DFT results

| crystal | symmetry | functional | result |
|---|---|---|---|
| Ag2InGaS4 | I-4 | r2SCAN | unit-cell volume 368.6 Å³; number of formula units Z 2 |
| MnMo2O4 | Fd-3m | r2SCAN+U | unit-cell volume (56 atoms) 702.2 Å³ |